Crystal; Symmetry; Method; Remark; Result
CsCoSe₂; C2/m; r²SCAN; -; "unit-cell volume 190.5 Å³; number of atoms in the cell 8"
CsCl-type NH₄Cl; P4̄3m; revTPSS; -; "unit cell volume (6 atoms) 57.72 Å³; volume per atom 9.620 Å³"
Ni₃Cu; Pmmm; PBE; -; unit cell volume (Z = 1) 44.39 Å³
WSiC₂; R3m; PET-OMat-S (machine-learned potential); -; volume of the unit cell (hexagonal axes, Z = 3) 140.5 Å³
NdIrSi₃H; Cm; r²SCAN; -; unit cell volume (12 atoms) 186.2 Å³
Cu₂PbSnTe₅; P3m1; rev-vdW-DF2; -; cell volume (9 atoms) 247.3 Å³
Ag2InSb; P4/mmm; PBEsol; -; "cell volume V 82.94 Å³; number of formula units Z 1; volume per atom 20.73 Å³"
Y2CuAs2; P63/mmc; r²SCAN; -; conventional cell volume (Z = 2) 209.9 Å³
Cu2MgGeTe4; I-4; r²SCAN; -; volume of the unit cell (Z = 2) 455.2 Å³
Na₄Ni₅(PO₄)₂(P₂O₇)₂; P2₁/c; r2SCAN+U; -; "cell volume V (Z = 2) 847.3 Å³; volume per atom 11.45 Å³"
orthorhombic InS; Pnnm; PBE; doubtful: it relaxed to a cell whose proportions differ from the given one's by over 8%; cell volume V (Z = 4) 206.6 Å³
MoRu₂Si; P4/mmm; BEEF-vdW; -; unit-cell volume (Z = 1) 54.99 Å³
ordered Cs₂PbCl₂I₀.₅Br₁.₅; Amm2; PBEsol; -; unit cell volume (28 atoms) 1136 Å³
Ru₂AgNiAl₄; P4mm; TM; -; "volume of the unit cell 108.3 Å³; number of atoms in the cell 8; volume per atom 13.53 Å³"
Fe₈GaC₄; I4/m; MACE-MPA-0 (machine-learned potential); -; "volume of the conventional unit cell 255.8 Å³; number of atoms in the cell 26"
In3GaSe3Te; P3m1; PBE+D3(BJ); -; "unit-cell volume 235.2 Å³; number of formula units Z 1"